Calculated properties

Within r²SCAN, CaHf4N6 (space group Cmcm) is found to have a mh* (∥ a) of 0.59 m_0, a hole eff. mass (b direction) of 3.1 m_0 and an effective hole mass along the crystallographic c axis of 12 m_0.
Within r²SCAN, ThCr2B6 (space group Immm) is found to have a plasma frequency ωp of 3.38 eV, a r.m.s. Fermi speed of 3.82 ×10⁵ m/s, a ρ0λ product of 17.6 ×10⁻¹⁶ Ω m², a ħω_p,min of 2.91 eV, a plasma frequency along the direction where it is highest of 3.93 eV and an electrical resistivity times electron mean free path (ρ·λ) for transport along the best axis of 13.1 ×10⁻¹⁶ Ω m².
Within r²SCAN, Mg5TaPt6 (space group Cmmm) is found to have a λ_dip (reflectance) of 720 nm and a reflectivity at the dip wavelength of 58 %.
Within r²SCAN, Ba2GdC2O6F3 (space group Pbcn) is found to have a phonon free energy Fph(50 K) of 81 meV per atom, a phonon free energy Fph(100 K) of 78 meV per atom, a phonon free energy Fph(200 K) of 66 meV per atom, a phonon free energy Fph(298 K) of 47 meV per atom, a phonon free energy Fph(600 K) of -48 meV per atom and a phonon free energy Fph(1000 K) of -225 meV per atom.
Within r²SCAN, IrCrCaO6 (space group P-31c) is found to have an effective mass of holes in the a–b plane of 4.0 m_0 and an effective hole mass along the crystallographic c axis of 5.5 m_0.
Within r²SCAN, Gd4B3C4 (space group P2/m) is found to have a highest spin moment in any atom-centred sphere of 6.96 μB.
Ti4GeN2 (space group Cmcm) was studied in r²SCAN, where its magnitude of the N quadrupole coupling constant equals 0.570 MHz and its max. NQR freq. (N) equals 0.528 MHz.
Within GGA-PBEsol, AlPdTcTi (space group F-43m) (remark: doubtful: the average over energy may be far from the value at the Fermi level itself, and can even change the other way) is found to have a density of states within about 0.4 eV of the Fermi energy of 0.266 states/eV per atom.
Within HSE, NiCo2W (space group P4/mmm) is found to have a lowest q = 0 optical phonon frequency ν_opt (minus sign if imaginary) of 123.9 cm⁻¹.
strontium monoxide (SrO) (space group P63/mmc) was studied in PET-OMAD-S (machine-learned potential), where its Hill shear modulus equals 48.67 GPa, its Hill-averaged Young's modulus equals 123.0 GPa, its C11 equals 158.0 GPa, its C12 equals 68.72 GPa, its C13 equals 24.36 GPa and its C33 equals 233.2 GPa. Experiment gives SrO (Fm-3m) a shear modulus of 58.7 GPa (300 K, Hill average of single-crystal elastic constants). Experiment gives SrO (cubic, Fm-3m) a Young's modulus of 143 GPa (293 K, polycrystal average from single-crystal data).
CdHgSeTe (space group P3m1) was studied in PBEsol+D3(BJ) (remark: doubtful: it includes the strain energy of another functional's geometry), where its heat of formation equals -0.2 eV/atom.
Within r²SCAN, Ga2Cu2LaMg (space group P-3m1) is found to have a density of states within about 0.2 eV of the Fermi energy of 0.536 states/eV per atom.
Within r²SCAN, Ga5Ni (space group I4/mcm) is found to have a heat of formation of -0.2 eV/atom.
Within r²SCAN, SnGe2Si (space group I-42d) is found to have a C11 of 117 GPa, a C12 of 43.7 GPa, a C13 of 44.8 GPa, a C33 of 115 GPa, a C44 of 60.1 GPa and a C66 of 59.6 GPa.
AgBaPSe4 (space group I-4) (on the lattice of BaAgPS4) was studied in BLYP, where its average electron effective mass equals 2.40 m_0.
B2 ScCu (space group Pm-3m) was studied in vdW-DF2, where its heat of formation equals -0.4 eV/atom.
BaRh2Sn (space group P63/mmc) was studied in r²SCAN, where its plasma frequency ωp equals 4.12 eV, its r.m.s. Fermi speed equals 4.92 ×10⁵ m/s, its ρ0λ product equals 15.6 ×10⁻¹⁶ Ω m², its ħω_p,min equals 1.40 eV, its plasma frequency along the direction where it is highest equals 4.94 eV and its electrical resistivity times electron mean free path (ρ·λ) for transport along the best axis equals 11.1 ×10⁻¹⁶ Ω m².
Within r2SCAN+rVV10 with HSE06 band edges, Fm-3m Pb(111) on Pnma SrH2(001), fit 4 (remark: this method failed a lab check: a barrier's change between two metals on one substrate) is found to have an n-type Schottky barrier of 1.91 eV and a p-type Schottky barrier of 2.30 eV.
Within r²SCAN, Fe4P6ON12 (space group I-43m) is found to have a number of electrons in occupied 2p states per N atom of 4.3 and an occupied N 2p band centre relative to the VBM of -5.37 eV.
In4ZnMgGe2P8 (space group P-42m) was studied in r²SCAN, where its magnetization M equals 0.0 μB/atom.
Within r²SCAN, Al2ZnSeS3 (space group P1) is found to have a bulk elastic modulus of 50 GPa.
Within HSE, CrInRbBr6 (space group P312) is found to have a largest unsigned sphere-projected magnetic moment among chromium sites of 2.86 μB and a largest unsigned sphere-projected magnetic moment among indium sites of 0.32 μB.
Al6Rh5Fe (space group Immm) was studied in r²SCAN, where its Fermi-level density of states equals 0.18 per eV per atom.
Yb3AgO6 (space group P-1) was studied in r²SCAN, where its distance to the convex hull equals 0.0 meV per atom, its cohesive energy equals 5.24 eV/atom, its calculated density equals 9.31 g/cm³ and its formation energy E_f calculated with spin–orbit coupling (SOC) equals -2.681 eV/atom.